First-principles data

When a cubic LaPb3(110)/tetragonal CdGeAs2(110) junction is calculated with r²SCAN+rVV10, the shortest interatomic distance across the interface is 2.83 Å and the interfacial dipole shift is -1.34 eV.
We ran r2SCAN on H migration by the interstitial mechanism in SiC in P63mc (4H, charge -1) and found that its E_mig within the (0 0 1) plane is 2.46 eV and its upper limit on E_mig for 3D diffusion is 3.06 eV.
When CaP2 in P21/c is calculated with HSE06+SOC, the electrical conductivity per relaxation time σ/τ of the undoped material in its most conductive direction at 900 K is 0.00090 ×10¹⁸ per Ω m s, the undoped electrical conductivity over relaxation time along the second principal axis at 900 K is 0.00046 ×10¹⁸ per Ω m s and the intrinsic conductivity per relaxation time σ/τ at 900 K along the least conductive axis is 0.00038 ×10¹⁸ per Ω m s.
We ran PBEsol on a (001)-oriented surface of Ti4CSb2 in I4/mmm (14.0 Å thick film) and found that its WF is 3.74 eV.
When MgAg2Ga2 in R-3m is calculated with r2SCAN, the reflection dip wavelength λ_dip is 670 nm and the reflectance at the dip is 67 %.
When CsSr2PaS5 in Immm is calculated with r²SCAN+rVV10, the theoretical band gap Eg is 1.75 eV.
When Sc3Rh4Ga2 in P-3m1 is calculated with r2SCAN, the gallium electric field gradient (Vzz) is 1.64 ×10²¹ V/m², the ηQ(Ga) is 0.00, the magnitude of e²qQ/h at the Ga site is 6.76 MHz and the position of the highest-frequency peak in the gallium NQR spectrum is 3.38 MHz.
When a hexagonal Ti(10-10)/trigonal SiO2(01-11) junction is calculated with r²SCAN+rVV10, the shortest interatomic distance across the interface is 2.03 Å.
When K3Tl3SnO8 in R-3m is calculated with r2SCAN, the phonon cutoff frequency is 530 cm^-1, the phonon band centre is 258 cm^-1, the θD (from mean phonon frequency) is 495 K, the width of the largest phonon bandgap is 21 cm^-1, the ZPE is 48.0 meV atom⁻¹ and the cv at 298 K is 0.328 J/g·K.
We ran r²SCAN+SOC on Rh2Al5 in P63/mmc and found that its ΔEf is -0.80 eV atom⁻¹.
When holes in Ag2Mg2TeO6 in C2/m is calculated with HSE06+SOC, the S (300 K, doping 1e+18 cm⁻³) is 588 uV/K, the S (300 K, doping 1e+19 cm⁻³) is 391 uV/K, the S (300 K, doping 1e+20 cm⁻³) is 200 uV/K and the S (300 K, doping 1e+21 cm⁻³) is 58 uV/K.
We ran r2SCAN on a (051)-oriented surface of Mn5As3 in Imm2 and found that its surface formation energy is 0.71 J/m².